Simulation summary

- hexagonal tungsten silicide in P6_222, No. 180: r2SCAN shear modulus 166 GPa, Young's modulus 404 GPa; vs observed: WSi2 (I4/mmm): shear modulus 204 GPa, Young's modulus 468 GPa
- CeIrSb in Pnma: r2SCAN shear modulus 46.9 GPa, Young's modulus 124 GPa, Poisson ratio 0.32, density 11.2 g/cm³, hydrostatic bulk modulus 111 GPa, universal anisotropy index 0.27
- Ba2La2CoTe2O12 in R-3, No. 148: r²SCAN+U shear modulus 53.1 GPa, Young's modulus 137 GPa, Poisson ratio 0.29, density 6.71 g/cm³, hydrostatic bulk modulus 106 GPa, universal anisotropy index 0.35
- CaCo5O10 in Cc, No. 9: r²SCAN+U shear modulus 45 GPa, Young's modulus 112 GPa
- Hf2ZrIn3 in Cmmm: r2SCAN shear modulus 58.8 GPa, Young's modulus 149 GPa, Poisson ratio 0.26, density 10.2 g/cm³, hydrostatic bulk modulus 104 GPa, universal anisotropy index 0.64
- LaAg2 in P6/mmm, No. 191: r2SCAN shear modulus 16.1 GPa, Young's modulus 44.2 GPa, Poisson ratio 0.38, density 7.93 g/cm³, hydrostatic bulk modulus 52.0 GPa, universal anisotropy index 0.70
- PdAg4Au7 in P-3m1: r2SCAN shear modulus 29 GPa, Young's modulus 80 GPa
- Fe3Co4Si in P4/mmm: r2SCAN shear modulus 120 GPa, Young's modulus 303 GPa
- V10Si6C in P-31m, No. 162: r2SCAN shear modulus 146 GPa, Young's modulus 358 GPa, Poisson ratio 0.22, density 5.48 g/cm³, hydrostatic bulk modulus 214 GPa, universal anisotropy index 0.04
- CrSi2-type HfSn2: r2SCAN shear modulus 63 GPa, Young's modulus 157 GPa
- W15O37N3 in C2/m, No. 12: r2SCAN shear modulus 99 GPa, Young's modulus 261 GPa
- α-bismuth tin oxide in Cc, No. 9: r2SCAN shear modulus 61.0 GPa, Young's modulus 156 GPa, Poisson ratio 0.28, density 8.25 g/cm³, hydrostatic bulk modulus 116 GPa, universal anisotropy index 0.17